DFT results

r²SCAN gives monoclinic Ba3CaPt2O9 (space group #15) an abs(m_spin) on Pt (SOC) of 0.00 Bohr magnetons and a net spin magnetisation including spin-orbit coupling of 0.00 μB per formula unit.
r2SCAN+rVV10 predicts that monoclinic Rb4TeI7 (space group #12) has an abs(m_spin) on Te (SOC) of 0.25 Bohr magnetons.
r2SCAN+rVV10 predicts that CrSiTe3 (space group R-3) has an abs(m_spin) on Cr (SOC) of 3.21 Bohr magnetons and a net spin magnetisation including spin-orbit coupling of 3.01 μB per formula unit.
r2SCAN+rVV10 predicts that monoclinic RbPuBrCl3 (space group #12) has an abs(m_spin) on Pu (SOC) of 4.53 Bohr magnetons and a net spin magnetisation including spin-orbit coupling of 4.85 μB per formula unit.
r²SCAN predicts that tetragonal KIrCl2F4 (space group #132) has an abs(m_spin) on Ir (SOC) of 0.64 Bohr magnetons.
r2SCAN+U gives monoclinic KTl2CeCl6 (space group #14) an abs(m_spin) on Ce (SOC) of 0.98 Bohr magnetons and a net spin magnetisation including spin-orbit coupling of 0.99 μB per formula unit.
r2SCAN+U+rVV10 gives cubic Cs2HgCoCl6 (space group #225) an abs(m_spin) on Co (SOC) of 2.65 Bohr magnetons.
r²SCAN gives trigonal BaRuTeO6 (space group #149) an abs(m_spin) on Ru (SOC) of 1.16 Bohr magnetons.